DFT results

CoCuPd₈ (No. 65) was studied in DFT (r2SCAN), where its unit cell volume equals 286.3 Å³, its number of formula units Z equals 2 and its volume per atom equals 14.32 Å³.
Within DFT (r2SCAN), YLuAl2O6 (R-3) is found to have a unit cell volume (hexagonal axes, 30 atoms) of 372.6 Å³ and a volume per atom of 12.42 Å³.
Within DFT-PBEsol, FeCo₂Ni₂ (No. 8) is found to have a unit cell volume (10 atoms) of 105.3 Å³ and a volume per atom of 10.53 Å³.
Within PET-OMat-S (machine-learned potential), AgGaSe₂ (No. 43) is found to have a unit cell volume of 825.4 Å³, a number of atoms in the cell of 32 and a volume per atom of 25.79 Å³.
SrSnO₃ (No. 167) was studied in rigid-ion Morse (force field), where its unit cell volume (hexagonal axes, Z = 6) equals 401.6 Å³ and its volume per atom equals 13.39 Å³.
hexagonal WN (No. 187) was studied in PET-MAD-S 1.6 (machine-learned potential), where its unit cell volume (Z = 1) equals 20.26 Å³ and its volume per atom equals 10.13 Å³.
CuZr (Cmcm) was studied in DFT-PBEsol, where its unit cell volume (Z = 4) equals 135.5 Å³ and its volume per atom equals 16.94 Å³.
In (No. 229) was studied in DFT-PBEsol, where its unit cell volume (2 atoms) equals 51.74 Å³.
Within rVV10, KYS₂ (No. 166) is found to have a unit cell volume (hexagonal axes, 12 atoms) of 311.1 Å³ and a volume per atom of 25.93 Å³.
K₂Ba₃Se₃S₃ (No. 25) was studied in r2SCAN+rVV10, where its unit cell volume equals 358.9 Å³ and its number of formula units Z equals 1.
Co₃B (No. 121) was studied in DFT-PBEsol, where its unit cell volume (Z = 8) equals 285.3 Å³ and its volume per atom equals 8.916 Å³.
Within DFT (r2SCAN), LaCu₂Zn₉ (No. 141) is found to have a unit cell volume of 732.5 Å³, a number of formula units Z of 4 and a volume per atom of 15.26 Å³.
Within SOGGA11, Ga4Al3As3Sb4 (R3m) is found to have a unit cell volume (hexagonal axes, Z = 3) of 1108 Å³.
TaPt₃ (No. 123) was studied in MS-PBEl, where its unit cell volume equals 61.68 Å³ and its number of atoms in the cell equals 4.
Within DFT-PBEsol, Ag3Au3O4 (R-3m) is found to have a unit cell volume (hexagonal axes) of 480.1 Å³ and a number of atoms in the cell of 30.
MgSnSb2 (I-42d) was studied in DFT-PBEsol, where its unit cell volume equals 550.7 Å³ and its number of atoms in the cell equals 16.